Simulation summary

Compound, Space group, Theory, Result, lab value
barium indium phosphide (BaIn2P2), R-3m, PBEsol, elastic constant C44 32.86 GPa; Poisson's ratio (Hill average) 0.244; longitudinal speed of sound in a polycrystal 4.301 km/s; transverse speed of sound in a polycrystal 2.502 km/s; elastic Debye temperature 274.6 K, -
Cd-La-Y-Al compound CdLaYAl, F-43m, HISS, elastic constant C44 55.33 GPa; Poisson's ratio (Hill average) 0.240; longitudinal speed of sound in a polycrystal 4.359 km/s; transverse speed of sound in a polycrystal 2.550 km/s; elastic Debye temperature 280.0 K, -
yttrium tantalum nitride (YTaN2), P63/mmc, MACE-MPA-0 (machine-learned potential), elastic constant C44 146.1 GPa; Poisson's ratio (Hill average) 0.259; longitudinal speed of sound in a polycrystal 6.769 km/s; transverse speed of sound in a polycrystal 3.858 km/s; elastic Debye temperature 557.7 K, -
Ag-Zn-Al compound Ag5Zn4Al, P4/mmm, PET-OMAD-S (machine-learned potential), elastic constant C44 58.23 GPa; Poisson's ratio (Hill average) 0.410, -
zinc indium gallium telluride (ZnInGaTe4), I-4, MACE-MPA-0 (machine-learned potential), elastic constant C44 21.69 GPa; Poisson's ratio (Hill average) 0.276; longitudinal speed of sound in a polycrystal 3.104 km/s; transverse speed of sound in a polycrystal 1.728 km/s; elastic Debye temperature 178.2 K, -
bunsenite (NiO), -, r²SCAN, elastic constant C44 82.2 GPa; elastic constant C66 82.2 GPa, C44 105 GPa
magnesium hafnium oxide (MgHfO3), R-3, PET-OMat-S (machine-learned potential), elastic constant C44 67.97 GPa; Poisson's ratio (Hill average) 0.281; longitudinal speed of sound in a polycrystal 5.846 km/s; transverse speed of sound in a polycrystal 3.228 km/s; elastic Debye temperature 471.5 K, -
barium hafnium tin oxide (Ba3HfSn2O9), P-3m1, SevenNet-l3i5 (machine-learned potential), elastic constant C44 93.31 GPa; Poisson's ratio (Hill average) 0.241; longitudinal speed of sound in a polycrystal 6.078 km/s; transverse speed of sound in a polycrystal 3.552 km/s; elastic Debye temperature 478.5 K, -
Zr-W-Zn compound Zr5WZn2, I4/mmm, PET-OMAD-S (machine-learned potential), elastic constant C44 43.95 GPa; Poisson's ratio (Hill average) 0.413; longitudinal speed of sound in a polycrystal 3.966 km/s; transverse speed of sound in a polycrystal 1.530 km/s; elastic Debye temperature 193.9 K, -
YRh2PtB, P4/mmm, PET-OMat-S (machine-learned potential), elastic constant C44 46.82 GPa; Poisson's ratio (Hill average) 0.329; longitudinal speed of sound in a polycrystal 4.983 km/s; transverse speed of sound in a polycrystal 2.516 km/s; elastic Debye temperature 339.4 K, -
ZnCuAgSiTe4, I-4, PBEsol, elastic constant C44 28.93 GPa; Poisson's ratio (Hill average) 0.329; longitudinal speed of sound in a polycrystal 3.756 km/s; transverse speed of sound in a polycrystal 1.896 km/s; elastic Debye temperature 209.8 K, -
Ba-Sr-Ca-Pt compound BaSr2CaPt, P4/mmm, MACE-MPA-0 (machine-learned potential), elastic constant C44 10.46 GPa; Poisson's ratio (Hill average) 0.282; longitudinal speed of sound in a polycrystal 3.073 km/s; transverse speed of sound in a polycrystal 1.693 km/s; elastic Debye temperature 159.7 K, -